r2SCAN+rVV10 gives Sr5Bi3O (space group I4/mcm) a net moment of 0.00 μB/atom.
DFT-r2SCAN gives Ce4C2Cl5 (space group Immm) (remark: the magnetic order is undecided) a net moment of 0.03 μB/atom.
DFT-r2SCAN predicts that SrCaCdF6 (space group Imm2) has a net moment of 0.00 μB/atom.
DFT-PBEsol gives the (11-20) surface of MoZnInF6 (space group P312) (11.0 Å film) a net moment of 0.33 μB/atom.
r2SCANh gives Sr24W7TeO48 (space group P-1) a net moment of 0.00 μB/atom.
DFT-r2SCAN gives Cs4BaF6 (space group R-3c) a net moment of 0.00 μB/atom.
HSE06+D3 predicts that Sr2(VO)3(SeO3)5 (space group Pnma) (remark: in its own antiferromagnetic order) has a net moment of 0.00 μB/atom.
rMGGAC predicts that Co2ZnSn (space group Fm-3m) (+2.4% biaxial strain in the (110) plane) (remark: doubtful: the run may have ended in a false, metastable or unconverged electronic or spin state) has a net moment of 0.42 μB/atom.
DFT-r2SCAN gives Ca6Ni2In (space group Immm) a net moment of 0.12 μB/atom.
DFT-r2SCAN gives Y2CoPt3Ga4 (space group P-4m2) a net moment of 0.00 μB/atom.
r2SCAN+U gives K3Ni2SbO6 (space group P63/mcm) a net moment of 0.00 μB/atom.
r2SCAN+rVV10 predicts that La5Si3Br (space group P63/mcm) has a net moment of 0.22 μB/atom.
HSE03 gives VSnS3Se (space group Ima2) (-2% biaxial strain in the (001) plane) a net moment of 0.16 μB/atom.
DFT-r2SCAN predicts that GaGe (space group F-43m) has a net moment of 0.00 μB/atom.
DFT-r2SCAN predicts that ScAlO3 (space group P63/mmc) has a net moment of 0.00 μB/atom.
DFT-r2SCAN predicts that zircon GdVO4 (+1.5% uniaxial strain along [110]) has a net moment of 1.17 μB/atom.